Calculated properties

## Nb3 S8 Ta1 (space group P2/m)
GFN1-xTB (tight binding) results
remark: doubtful: this method may have relaxed the cell to another structure than the given one
unit cell volume: 196.3 Å³
number of formula units Z: 1

## Mo4 S3 Se5 (space group Cm)
PBE+D3(BJ) results
unit cell volume: 450.9 Å³
number of atoms in the cell: 24
volume per atom: 18.79 Å³

## O6 Sn1 Sr2 Zr1 (space group I4/m)
r2SCAN meta-GGA results
unit cell volume (Z = 2): 272.9 Å³
volume per atom: 13.65 Å³

## BaSrGeO4 (space group Pnma)
r2SCAN meta-GGA results
unit cell volume: 440.2 Å³
number of atoms in the cell: 28

## Ga3P2N (space group Cc)
SevenNet-l3i5 (machine-learned potential) results
unit cell volume (Z = 4): 414.9 Å³

## Bi2 Hf1 S2 Zr1 (space group Imm2)
PET-MAD-S 1.6 (machine-learned potential) results
unit cell volume: 287.7 Å³
number of atoms in the cell: 12

## YScIn2N4 (space group P4mm)
r2SCAN meta-GGA results
unit cell volume (8 atoms): 103.5 Å³

## Ag1 Ga3 Ti4 (space group P4/mmm)
DFT (PBEsol) results
unit cell volume: 123.1 Å³
number of formula units Z: 1

## SnPb2STe2 (space group Imm2)
r2SCAN meta-GGA results
unit cell volume (Z = 2): 378.4 Å³

## As3 Cs1 Hg1 O6 (space group R3)
r2SCAN meta-GGA results
remark: doubtful
unit cell volume (hexagonal axes): 662.5 Å³
number of atoms in the cell: 33

## F11 Li6 O1 V2 (space group P1)
r²SCAN+U results
unit cell volume: 195.6 Å³
number of atoms in the cell: 20
volume per atom: 9.780 Å³

## In3PAs2 (space group I-4m2)
GFN1-xTB (tight binding) results
unit cell volume: 330.4 Å³
number of formula units Z: 2

## Pu2Rh2In (space group P4/mbm)
DFT (PBEsol) results
unit cell volume: 201.7 Å³
number of atoms in the cell: 10

## 3R-copper(I) aluminate
r²SCAN0 results
unit cell volume (hexagonal axes): 117.2 Å³
number of atoms in the cell: 12

## Al1 Os5 Zr4 (space group R-3m)
DFT (PBE) results
unit cell volume (hexagonal axes): 509.1 Å³
number of atoms in the cell: 30

## Ag1 Ca1 (space group Pm-3m)
HSE12s+SOC results
unit cell volume (Z = 1): 53.63 Å³